Calculated properties

Within r²SCAN+SOC, Nb<sub>4</sub>VRu in P4/mmm is found to have a conventional cell volume (Z = 1) of 98.87 Å³.